{"formula": "Ba3Cu2Al9 intermetallic", "sg": "No. 71", "xc": "r2SCAN", "absorptive part of the interband relative permittivity at 0.5 eV": 59, "absorptive part of the interband relative permittivity at 0.75 eV": 49, "absorptive part of the interband relative permittivity at 1 eV": 33, "absorptive part of the interband relative permittivity at 1.25 eV": 27, "absorptive part of the interband relative permittivity at 1.5 eV": 26, "absorptive part of the interband relative permittivity at 2 eV": 27}
{"formula": "Ag(001) deposited on HfC(001)", "xc": "r²SCAN+rVV10", "work of separation [J/m2]": 1.60, "work of adhesion W_ad (at most 2γ_metal) [J/m2]": 1.60, "contact angle θ [deg]": 76, "interfacial distance [Å]": 2.45}
{"formula": "hexagonal TaB2(10-12) on cubic CaO(100)", "xc": "r²SCAN+rVV10 with HSE06 band edges", "remark": "this method failed a lab check: a barrier's change between two metals on one substrate", "n-type Schottky barrier height [eV]": 1.16, "p-type Schottky barrier height [eV]": 4.15}
{"formula": "sarcopside-type nickel phosphate", "sg": "No. 14", "xc": "r²SCAN+U", "density of states effective mass for electrons [m_e]": 6.6, "effective density of states for electrons at room temperature [cm^-3]": 4.2e+20, "gap to the next-higher conduction band in the same spin channel [eV]": 0.00, "E_CBM(opposite spin) − E_CBM [eV]": 0.09, "hole effective mass [m_e]": 7.9, "density of states effective mass of holes [m_e]": 6.3}
{"formula": "LaAu2As2 (lanthanum gold arsenide)", "sg": "No. 63", "xc": "r2SCAN", "ħω_p [eV]": 4.28, "√⟨v_F²⟩ [×10⁵ m/s]": 7.07, "figure of merit ρ_0λ [×10⁻¹⁶ Ω m²]": 21.3, "minimum plasma frequency [eV]": 1.85, "largest principal value of ω_p [eV]": 5.33, "ρ × λ (best axis) [×10⁻¹⁶ Ω m²]": 14.9}
{"formula": "TaRuCu", "sg": "I4mm", "xc": "r²SCAN+SOC", "density of states within about 0.2 eV of the Fermi energy [states/eV per atom]": 0.487, "mean carrier speed at the Fermi energy [10⁵ m/s]": 1.808}
{"formula": "BaInGeF", "sg": "No. 129", "xc": "HSE06", "magnetic moment per atom [μB per atom]": 0.0}
{"formula": "LaZnAsSe", "sg": "No. 166", "xc": "HSE06", "computed energy band gap of an isolated layer [eV]": 1.02}
{"formula": "FeCrO3", "sg": "R-3", "case": "at 300 K", "xc": "r²SCAN+U", "a-axis lattice thermal conductivity [W/(m·K)]": 17, "lattice thermal conductivity κ_l in the b direction [W/(m·K)]": 17, "c-axis lattice thermal conductivity [W/(m·K)]": 16}
{"formula": "Ga2Sc3N5", "sg": "C2/m", "case": "+2% biaxial strain in the (010) plane", "xc": "PET-OMat-S (machine-learned potential)", "mean atomic volume [Å^3/atom]": 11}
{"formula": "NbV3Mn4 intermetallic", "sg": "No. 47", "xc": "r2SCAN", "ħω_p [eV]": 4.68, "√⟨v_F²⟩ [×10⁵ m/s]": 4.49, "figure of merit ρ_0λ [×10⁻¹⁶ Ω m²]": 10.9, "minimum plasma frequency [eV]": 4.31, "largest principal value of ω_p [eV]": 4.86, "ρ × λ (best axis) [×10⁻¹⁶ Ω m²]": 9.76}
{"formula": "LaMnTeO6", "sg": "No. 15", "xc": "r²SCAN+U", "valence-band effective DOS at room temperature [cm^-3]": 1e+20, "splitting between the top valence band and the next same-spin band [eV]": 0.00, "separation of the valence-band edges of the two spin channels [eV]": 1.69}
{"formula": "ferroelectric lithium niobate", "sg": "No. 161", "case": "Sn_Nb", "xc": "DD-RSH-CAM", "remark": "further charges may be stable", "ZPL (e⁻ capture at q = 0) [eV]": 4.17, "relaxation energy for electron capture in charge state 0 [eV]": 1.60, "average phonon energy for electron capture in charge state 0 [meV]": 55, "lower bound to the Huang-Rhys S factor for electron capture at a centre in charge state 0": 29.1, "classical electron capture barrier ΔE_b (initial charge 0) [eV]": 1.04, "PL band maximum ħω_max for radiative capture of a CBM electron in charge state 0 [eV]": 2.57}
{"formula": "SrMg2N2", "sg": "P-3m1", "xc": "HSE06", "computed VBM–CBM gap [eV]": 2.9}
{"formula": "MgCdZn2Se4 (magnesium cadmium zinc selenide)", "sg": "No. 121", "case": "Cr_Mg", "xc": "r²SCAN+rVV10 with HSE06 band edges", "full width at half maximum of the emission band at room temperature for electron capture at charge +1 [eV]": 0.30}
{"formula": "TmCoSi2 (thulium cobalt silicide)", "sg": "No. 63", "case": "(1 0 0) face, no spin", "xc": "r2SCAN", "specific surface energy [J/m2]": 1.8}